Computed values

At the RPA+ on r2SCAN's orbitals level, Sn migration by the interstitial mechanism in GaSb (zinc-blende, charge +2) (remark: r2SCAN's gap at that k-point is only 0.37 eV in one structure, and the RPA is unsure at small gaps) shows a migration barrier (in all three dimensions) of 1.38 eV.